DFT results

r2SCAN meta-GGA predicts that monoclinic Ba2La(CO3)3F in P21/m, monoclinic has a hydrostatic bulk modulus of 69.8 GPa. r2SCAN meta-GGA gives orthorhombic CaZnO2 in Pna21, orthorhombic a hydrostatic bulk modulus of 73.2 GPa. r2SCAN+rVV10 predicts that orthorhombic CdBeTe2 in Pna21, orthorhombic has a hydrostatic bulk modulus of 50.7 GPa. r2SCAN meta-GGA predicts that rhombohedral Zr2V3Ni in R-3m, rhombohedral has a hydrostatic bulk modulus of 130 GPa. r2SCAN meta-GGA predicts that monoclinic CaTi2WO8 in C2/m, monoclinic has a hydrostatic bulk modulus of 46.7 GPa. r2SCAN+rVV10 gives hexagonal Ba2NiCuSb2 in P-6m2, hexagonal a hydrostatic bulk modulus of 54.3 GPa. r2SCAN meta-GGA predicts that triclinic Ba4Pb2Zn4B14O31 in P1, triclinic has a hydrostatic bulk modulus of 53.2 GPa. r2SCAN meta-GGA gives tetragonal ordered La3Sn0.5Ge0.5 in P4/mmm, tetragonal a hydrostatic bulk modulus of 45.7 GPa. r2SCAN+rVV10 gives monoclinic NbV2S6 in C2/m, monoclinic a hydrostatic bulk modulus of 31.8 GPa.